O2 Si1 (space group No. 5) by rigid-ion Morse (force field) => conventional cell volume (Z = 8) 428.5 Å³
CrVO4-type TiSiO4 by r2SCAN => conventional cell volume 261.6 Å³, number of atoms in the cell 24
KTlS2 (space group I-4m2) by HSEsol => conventional cell volume (8 atoms) 209.8 Å³
Pt8 Zn1 (space group No. 139) by r2SCAN => conventional cell volume (Z = 2) 271.1 Å³, volume per atom 15.06 Å³
C8H6O4S2 (space group P-1) by r2SCAN+D4 => conventional cell volume (20 atoms) 222.0 Å³
Br4 I2 K2 Te1 (space group No. 87) by r2SCAN+rVV10 => conventional cell volume 639.0 Å³, number of formula units Z 2
Mo3 N4 W1 (space group No. 187) by HSE06 => conventional cell volume 79.36 Å³, number of formula units Z 1, volume per atom 9.920 Å³
AlIn5Sb6 (space group P31m) by PBEsol0 => conventional cell volume (Z = 1) 392.9 Å³
r-BN (space group R3m) by r2SCAN+rVV10 => conventional cell volume (hexagonal axes, 6 atoms) 52.49 Å³, volume per atom 8.748 Å³
Br2 H1 Sc1 (space group No. 194) by LDA+U => conventional cell volume 144.5 Å³, number of formula units Z 2
Ga6P5As (space group P3m1) by PET-MAD-S 1.6 (machine-learned potential) => conventional cell volume (12 atoms) 247.5 Å³
Mo1 N5 Y3 (space group No. 11) by HSE06 => conventional cell volume 1066 Å³, number of formula units Z 8, volume per atom 14.81 Å³
Ca1 Ge2 Ru2 (space group No. 139) by r2SCAN => conventional cell volume (Z = 2) 180.5 Å³
Nb2 O5 (space group No. 12) by r2SCAN => conventional cell volume 241.2 Å³, number of formula units Z 2, volume per atom 17.23 Å³
C10H4Cl5NO2S (space group No. 2) by rev-vdW-DF2 => conventional cell volume 686.9 Å³, number of formula units Z 2
Cs2SCl6 (space group Fm-3m) by SCAN => conventional cell volume 1077 Å³, number of formula units Z 4